DFT results

formula, symmetry, case, method, result, measured
Sr2ZnSi2O7, P-421m, electrons, r²SCAN + SOC, Seebeck coefficient at 600 K (doping 1e+18 per cm³) -481 μV/K; Seebeck coefficient at 600 K (doping 1e+19 per cm³) -286 μV/K; Seebeck coefficient at 600 K (doping 1e+20 per cm³) -115 μV/K, -
Pd3Si, Pnma, -, DFT (r2SCAN), shear modulus 48.1 GPa; Young's modulus 132 GPa; Poisson ratio 0.37; density 9.94 g/cm³; hydrostatic bulk modulus 174 GPa; universal anisotropy index 0.90, "density 10.12 g/cm³ (cementite (D011), calculated from X-ray cell)"
NiTiGe, Pnma, -, DFT (r2SCAN), colour CIELAB (L*) 78; colour CIELAB (a*) -2; colour CIELAB (b*) 3; colour CIELAB (C*) 4, -
Hf4C3, R-3m, -, DFT (r2SCAN), elastic constant (C11) 415 GPa; elastic constant (C12) 88.8 GPa; elastic constant (C13) 70.3 GPa; elastic constant (C33) 361 GPa; elastic constant (C44) 47.7 GPa; elastic constant (C14) 30.3 GPa, -